Simulation summary

[r2SCAN meta-GGA] A15 Mo3Si (Pm-3n), (100) surface, ending in half a plane of Mo over Mo2Si: tensile surface stress averaged over directions = 2.2 N/m
[r2SCAN meta-GGA] LiLu(CN2)2 (Pbcn): nearest neighbours (C–N) = 1.21 Å, nearest neighbours (Li–N) = 2.20 Å, nearest neighbours (Lu–N) = 2.26 Å
[r2SCAN meta-GGA] YSc2Zn2 (P4/mbm): plasma frequency = 2.54 eV, rms Fermi velocity = 3.01 ×10⁵ m/s, resistivity times mean free path = 26.0 ×10⁻¹⁶ Ω m², lowest plasma frequency = 1.80 eV, highest plasma frequency = 3.58 eV, resistivity times mean free path along best axis = 14.5 ×10⁻¹⁶ Ω m²
[r2SCAN+rVV10] Ni2Zr3S6 (P31m): volume = 18.2 Å³ per atom
[PET-MAD-S 1.6 (machine-learned potential)] Au2CuZrTe4 (I-42m) (remark: doubtful: the cell is unstable against strain in DFT): elastic constant C11 = 59.82 GPa, elastic constant C12 = 64.60 GPa, elastic constant C13 = 52.50 GPa, elastic constant C33 = 58.85 GPa, elastic constant C44 = 8.74 GPa
[phonons at Γ and the response to a field (r2SCAN+rVV10)] Ba3SbBO3 (P63/mmc), temperature: 900, bands: hse06, carriers: holes, doping: 19: static permittivity, as AMSET was given it = 12.6, polar phonon's effective energy = 29 meV
[r2SCAN meta-GGA] Ta3GaC2 (P63/mmc), (10-10) surface: work function = 3.84 eV
[r2SCAN+rVV10] LaY2Se3 (Immm): plasma frequency = 5.42 eV, rms Fermi velocity = 7.17 ×10⁵ m/s, resistivity times mean free path = 12.8 ×10⁻¹⁶ Ω m², lowest plasma frequency = 5.04 eV, highest plasma frequency = 5.81 eV, resistivity times mean free path along best axis = 11.3 ×10⁻¹⁶ Ω m²
[r2SCAN+rVV10] monoclinic TaAs2(20-1) deposited on tetragonal AgAlSe2(110): shortest distance across = 2.45 Å, interface dipole = 0.30 eV
[r2SCAN meta-GGA] CH4N2Se (P-421m) (remark: doubtful): electron effective mass = 1.84 electron masses
[HSE06 hybrid DFT] Sr5Ga6O14 (P21/c), N incorporated on the O sublattice (NO), Wyckoff 4e, x = 0.34, y = 0.24, z = 0.64: transition level above valence band (+3/+2) = 0.62 eV, transition level below conduction band (+3/+2) = 4.14 eV, transition level above valence band (0/-1) = 2.57 eV, transition level below conduction band (0/-1) = 2.19 eV
[r2SCAN meta-GGA] K3(AsF6)Cl2 (C2/m): field gradient Vzz (As) = 1.07 ×10²¹ V/m², field gradient's asymmetry (As) = 0.22, quadrupole coupling size (As) = 8.07 MHz, highest NQR line (As) = 4.07 MHz, field gradient Vzz (Cl) = 2.38 ×10²¹ V/m², field gradient's asymmetry (Cl) = 0.19
[r2SCAN+rVV10] ScInHfS5 (P63mc): formation energy = -1.51 eV per atom
[HSE06 hybrid DFT] rhombohedral BaTiO3 (R3m): computed smallest direct gap = 4.120 eV; vs measured: BaTiO3 (tetragonal, P4mm): smallest direct gap = 3.13 eV (single crystal, 298 K, from k^2 extrapolation, optical absorption edge)
[r2SCAN+rVV10] C32H18F20O6U (P-1): volume = 10.6 Å³ per atom
[r2SCAN meta-GGA] ThCd2 (P6/mmm): nearest neighbours (Cd–Cd) = 2.93 Å, nearest neighbours (Th–Cd) = 3.39 Å